First-principles data

Within r2SCAN+rVV10, InSe monolayer supported on TaSe2 is found to have a unrelaxed work of separation of 0.245 J/m², a spacing of 3.41 Å, a work function of the contact of 5.62 eV and a change of vacuum level on adding the sheet of -0.153 eV.